{"compound": "MoPtTaTi", "space_group": "I4/mmm", "method": "DFT (r2SCAN)", "conventional cell volume (Z = 4) [Å³]": 258.7}
{"compound": "ordered ScMnSi0.75Ge0.25", "space_group": "Pm", "method": "DFT (PBEsol)", "conventional cell volume [Å³]": 180.5, "number of atoms in the cell": 12}
{"compound": "ordered MgGe0.5Si0.5O3", "space_group": "Cc", "method": "DFT (PBEsol)", "conventional cell volume [Å³]": 421.8, "number of atoms in the cell": 40}
{"compound": "β-TaNO", "space_group": "P21/c", "method": "PET-OMat-S (machine-learned potential)", "conventional cell volume [Å³]": 130.5, "number of formula units Z": 4}
{"compound": "Th3Y", "space_group": "C2/m", "method": "r²SCAN+rVV10", "conventional cell volume (8 atoms) [Å³]": 252.4}
{"compound": "Al2Bi3In2P", "space_group": "Pmm2", "method": "DFT (PBEsol)", "conventional cell volume [Å³]": 250.7, "number of formula units Z": 1}
{"compound": "AsBaLi", "space_group": "P-6m2", "method": "DFT (LDA)", "conventional cell volume (3 atoms) [Å³]": 76.50}
{"compound": "Ba2TiRuO6", "space_group": "P4/mmm", "method": "DFT (r2SCAN)", "conventional cell volume (Z = 1) [Å³]": 127.2}
{"compound": "LiMgRh", "space_group": "F-43m", "method": "r²SCAN+rVV10", "conventional cell volume (Z = 4) [Å³]": 212.9}
{"compound": "Tl2MgI2Cl2", "space_group": "I4/mmm", "method": "r²SCAN+rVV10", "conventional cell volume [Å³]": 433.4, "number of atoms in the cell": 14}
{"compound": "Al4Ga3La", "space_group": "P4/mmm", "method": "HSE12", "conventional cell volume [Å³]": 159.9, "number of formula units Z": 1}
{"compound": "AuInMg", "space_group": "F-43m", "method": "DFT (r2SCAN)", "conventional cell volume (Z = 4) [Å³]": 268.8, "volume per atom [Å³]": 22.40}
{"compound": "IrZr4", "space_group": "I4/m", "method": "DFT (r2SCAN)", "conventional cell volume [Å³]": 208.3, "number of formula units Z": 2, "volume per atom [Å³]": 20.83}
{"compound": "brookite (titania)", "method": "DFT (PBEsol)", "conventional cell volume [Å³]": 255.3, "number of formula units Z": 8}
{"compound": "MoPt3", "space_group": "P4/mmm", "method": "PET-MAD-S 1.6 (machine-learned potential)", "conventional cell volume (4 atoms) [Å³]": 61.08, "volume per atom [Å³]": 15.27}
{"compound": "Ag2Tl3Zn3", "space_group": "R32", "method": "OFR2", "conventional cell volume (hexagonal axes) [Å³]": 484.4, "number of atoms in the cell": 24}